DFT results

1. In3Zr4N3 in R-3m: r²SCAN volume of the unit cell (hexagonal axes, 30 atoms) 497.4 Å³